When CuNi2(PO4)2 in P-1 is calculated with r2SCAN+U, the largest sphere-integrated spin magnetic moment is 1.71 Bohr magnetons.
When K4Ti4OBr12 in C2/m is calculated with r2SCAN+U+rVV10, the largest sphere-integrated spin magnetic moment is 0.97 Bohr magnetons.
When VCr3Rh4 in I4/mmm is calculated with r2SCAN, the largest sphere-integrated spin magnetic moment is 2.97 Bohr magnetons.
When Nb2PtTi5 in I4/mmm, no. 139 is calculated with r2SCAN, the largest sphere-integrated spin magnetic moment is 0.94 Bohr magnetons.